compound	symmetry	functional	electronic DOS at the Fermi energy [per eV per atom]
Rb12KO7	R-3, #148	r2SCAN+rVV10	0.50